1. Sc3Cu4Ge2Si2 [Immm]: DFT-r2SCAN shear modulus 84.6 GPa, Young's modulus 207 GPa, Poisson ratio 0.22, density 5.84 g/cm³, hydrostatic bulk modulus 124 GPa, universal anisotropy index 0.08
2. calcium iridium antimonide (Ca₂Ir₂Sb) [No. 15]: DFT-r2SCAN shear modulus 40.5 GPa, Young's modulus 106 GPa, Poisson ratio 0.31, density 8.83 g/cm³, hydrostatic bulk modulus 88.4 GPa, universal anisotropy index 0.36
3. zirconium zinc nitride (Zr₃Zn₃N) [No. 227]: DFT-r2SCAN shear modulus 86.3 GPa, Young's modulus 215 GPa, Poisson ratio 0.24, density 7.29 g/cm³, hydrostatic bulk modulus 139 GPa, universal anisotropy index 0.01
4. lanthanum indium germanide (LaIn₂Ge) [No. 99]: DFT-r2SCAN shear modulus 34.9 GPa, Young's modulus 87.0 GPa, Poisson ratio 0.24, density 6.98 g/cm³, hydrostatic bulk modulus 55.5 GPa, universal anisotropy index 0.61
5. BaAgIn₂Sn intermetallic [No. 107]: DFT-r2SCAN shear modulus 23 GPa, Young's modulus 60 GPa
6. calcium palladium platinum germanide (Ca₂PdPtGe₄) [No. 38]: DFT-r2SCAN shear modulus 29.1 GPa, Young's modulus 76.8 GPa, Poisson ratio 0.32, density 7.23 g/cm³, hydrostatic bulk modulus 61.0 GPa, universal anisotropy index 1.7
7. AgPt2Se3 [P-3m1]: DFT-r2SCAN shear modulus 22.2 GPa, Young's modulus 59.5 GPa, Poisson ratio 0.34, density 9.75 g/cm³, hydrostatic bulk modulus 59.5 GPa, universal anisotropy index 1.6
8. rubidium potassium aluminum oxide (Rb₂KAlO₃) [No. 12]: DFT-r2SCAN shear modulus 19 GPa, Young's modulus 49 GPa
9. L11 CoPt: DFT-r2SCAN shear modulus 109 GPa, Young's modulus 282 GPa [experiment: CoPt (phase not stated): Young's modulus = 196.13 GPa (tempered after quenching, partly ordered)]
10. C₁₃H₁₅O₄P [No. 4]: r2SCAN+rVV10 shear modulus 5.9 GPa, Young's modulus 15.6 GPa, Poisson ratio 0.33, density 1.49 g/cm³, hydrostatic bulk modulus 13.5 GPa, universal anisotropy index 1.8
11. Ta3Ga2 [P4/mbm]: r2SCAN+rVV10 shear modulus 124 GPa, Young's modulus 310 GPa
12. strontium silver zinc fluoride (SrAg₂ZnF₈) [No. 2]: DFT-r2SCAN shear modulus 22.4 GPa, Young's modulus 58.6 GPa, Poisson ratio 0.31, density 5.11 g/cm³, hydrostatic bulk modulus 43.6 GPa, universal anisotropy index 2.6
13. Y3IrPdAgIn3 [P-6]: DFT-r2SCAN shear modulus 38.2 GPa, Young's modulus 101 GPa, Poisson ratio 0.32, density 8.52 g/cm³, hydrostatic bulk modulus 91.4 GPa, universal anisotropy index 0.67
14. SrNi2Rh3 [P6/mmm]: DFT-r2SCAN shear modulus 70.5 GPa, Young's modulus 183 GPa, Poisson ratio 0.30, density 8.85 g/cm³, hydrostatic bulk modulus 149 GPa, universal anisotropy index 0.04
15. rock-salt iron(I) hydride: DFT-r2SCAN shear modulus 42 GPa, Young's modulus 117 GPa
16. Sc2Zn16Al [R3m]: DFT-r2SCAN shear modulus 62.6 GPa, Young's modulus 155 GPa, Poisson ratio 0.24, density 6.79 g/cm³, hydrostatic bulk modulus 98.3 GPa, universal anisotropy index 0.01